Computed values

1. Ba4Ti3O10 [No. 42]: r2SCAN mean on site force constant (Ba) 128 N/m, mean on site force constant (Ti) 321 N/m, mean on site force constant (O) 156 N/m
2. TiFeRhGa [No. 216]: r2SCAN mean on site force constant (Ti) 185 N/m, mean on site force constant (Fe) 163 N/m, mean on site force constant (Rh) 219 N/m, mean on site force constant (Ga) 163 N/m
3. CaZn11 [I41/amd]: r2SCAN mean on site force constant (Ca) 59 N/m, mean on site force constant (Zn) 84 N/m
4. Ge3O4 [No. 135]: r2SCAN mean on site force constant (Ge) 260 N/m, mean on site force constant (O) 215 N/m
5. GaVO3 [Cmcm]: r²SCAN+U mean on site force constant (Ga) 362 N/m, mean on site force constant (V) 285 N/m, mean on site force constant (O) 249 N/m
6. KLaSi(CN2)4 [No. 18]: r2SCAN mean on site force constant (K) 28 N/m, mean on site force constant (La) 182 N/m, mean on site force constant (Si) 608 N/m, mean on site force constant (C) 920 N/m, mean on site force constant (N) 555 N/m
7. Cs2Li2SiO4 [No. 2]: r2SCAN mean on site force constant (Cs) 51 N/m, mean on site force constant (Li) 81 N/m, mean on site force constant (Si) 695 N/m, mean on site force constant (O) 234 N/m
8. SnSiS3 [No. 14]: r²SCAN+rVV10 mean on site force constant (Sn) 72 N/m, mean on site force constant (Si) 296 N/m, mean on site force constant (S) 149 N/m
9. La(SeO3)F [P-1]: r2SCAN mean on site force constant (La) 201 N/m, mean on site force constant (Se) 559 N/m, mean on site force constant (O) 216 N/m, mean on site force constant (F) 66 N/m
10. spinel ZnAl2Se4: r2SCAN mean on site force constant (Zn) 91 N/m, mean on site force constant (Al) 120 N/m, mean on site force constant (Se) 136 N/m
11. La2Ni2Zn [No. 71]: r2SCAN mean on site force constant (La) 65 N/m, mean on site force constant (Ni) 42 N/m, mean on site force constant (Zn) 76 N/m
12. PdPtTeO6 [No. 163]: r2SCAN mean on site force constant (Pd) 162 N/m, mean on site force constant (Pt) 718 N/m, mean on site force constant (Te) 630 N/m, mean on site force constant (O) 240 N/m
13. OsOCl2 [Immm]: r²SCAN+rVV10 mean on site force constant (Os) 476 N/m, mean on site force constant (O) 334 N/m, mean on site force constant (Cl) 128 N/m
14. CsAgCl2 [No. 63]: r²SCAN+rVV10 mean on site force constant (Cs) 28 N/m, mean on site force constant (Ag) 44 N/m, mean on site force constant (Cl) 47 N/m
15. In3GaN4 [Cm]: r2SCAN mean on site force constant (In) 252 N/m, mean on site force constant (Ga) 225 N/m, mean on site force constant (N) 238 N/m
16. Fe2Mo3O12 [No. 60]: r²SCAN+U mean on site force constant (Fe) 224 N/m, mean on site force constant (Mo) 971 N/m, mean on site force constant (O) 262 N/m